Calculated properties

## Al$_2$O$_5$Si [Pnnm]
DFT (r2SCAN) results
cell volume (32 atoms): 342.1 Å³

## AgHfF7 [P21]
hybrid DFT (HSE06) results
cell volume (18 atoms): 251.3 Å³
volume per atom: 13.96 Å³

## MgAgAs-type AuSnTm
DFT (r2SCAN) results
cell volume: 290.0 Å³
number of atoms in the cell: 12
volume per atom: 24.17 Å³

## LiPd$_2$Sc [Fm$\bar{3}$m]
DFT (r2SCAN) results
cell volume: 252.1 Å³
number of formula units Z: 4
volume per atom: 15.76 Å³

## GdAgS2 [R3m]
MACE-MPA-0 (machine-learned potential) results
cell volume (hexagonal axes): 319.4 Å³
number of formula units Z: 3

## AlGa$_3$La$_2$N$_6$ [P1]
DFT (PBEsol) results
cell volume: 163.9 Å³
number of formula units Z: 1
volume per atom: 13.66 Å³

## BiSbTe$_3$ [P2/m]
DFT (LDA) results
cell volume: 319.4 Å³
number of atoms in the cell: 10
volume per atom: 31.94 Å³

## AlGaPd$_2$Sr [P4/nmm]
DFT (r2SCAN) results
cell volume: 200.0 Å³
number of formula units Z: 2

## C$_2$SSbZr$_4$ [P$\bar{6}$m2]
DFT (r2SCAN) results
cell volume (Z = 1): 134.1 Å³
volume per atom: 16.76 Å³

## Al$_5$Ni [P4/mmm]
MACE-MPA-0 (machine-learned potential) results
cell volume (Z = 1): 89.98 Å³

## C$_2$CaO$_6$Sr [R$\bar{3}$]
DFT (LDA) results
cell volume (hexagonal axes): 376.4 Å³
number of formula units Z: 3
volume per atom: 12.55 Å³

## B$_6$NiSc$_2$ [Pmma]
DFT (PBE) results
cell volume (18 atoms): 166.3 Å³

## Ba$_2$BiLaO$_6$ [R$\bar{3}$]
r²SCANh results
cell volume (hexagonal axes, Z = 3): 507.6 Å³

## FLiO$_3$U [Pnma]
r²SCAN+D4 results
cell volume (Z = 4): 409.7 Å³

## Ag$_2$Cu$_2$FP [P4mm]
DFT (LDA) results
cell volume (Z = 1): 86.25 Å³

## FeF2 [C2/m]
hybrid DFT (HSE06) results
cell volume (Z = 6): 234.2 Å³

## Mg3NCl3 [Pm-3m]
PET-OMat-S (machine-learned potential) results
cell volume (Z = 1): 119.8 Å³
volume per atom: 17.11 Å³

## As$_2$LaPd$_2$ [I4/mmm]
vdW-DF3-opt2 results
cell volume: 194.5 Å³
number of atoms in the cell: 10

## TaWZr$_8$ [P$\bar{1}$]
PET-OMat-S (machine-learned potential) results
cell volume (10 atoms): 218.8 Å³

## LiNbO3-type magnesium metatitanate [R3c]
SG4 results
cell volume (hexagonal axes, Z = 6): 304.4 Å³

## CuCoS2 [P21/m]
DFT (r2SCAN) results
cell volume (8 atoms): 128.0 Å³

## TbB2 [P6/mmm]
optB88-vdW results
cell volume: 36.90 Å³
number of formula units Z: 1
volume per atom: 12.30 Å³

## Mg2ZnS3 [P-3m1]
MACE-MPA-0+D3(BJ) (machine-learned potential) results
cell volume (Z = 1): 99.54 Å³

## KNaMn2Fe2As4 [Cmm2]
SevenNet-0 (machine-learned potential) results
cell volume: 391.1 Å³
number of atoms in the cell: 20